DFT results

Ti2WNi (space group Fm-3m) / DFT-r2SCAN / conventional cell volume (16 atoms): 232.2 Å³
Ta6CN5 (space group R32) / DFT-HSE06 / conventional cell volume (hexagonal axes): 388.1 Å³ / number of formula units Z: 3
Li4BaMgTe4 (space group P2/m) / HSEsol / conventional cell volume (Z = 1): 269.6 Å³
LaBiOS2 (space group P4/nmm) / DFT-PBE / conventional cell volume (Z = 2): 234.3 Å³